Simulation summary

gadolinium pyrosilicate (P2$_1$/c), interstitial Ne atom by r²SCAN -> E$_b$ of one added Ne atom -2.15 eV, change in cell volume induced by one extra neon atom 13.3 Å^3, Δμ$_{tot}$ of the cell upon incorporation of a single Ne atom 0.00 μB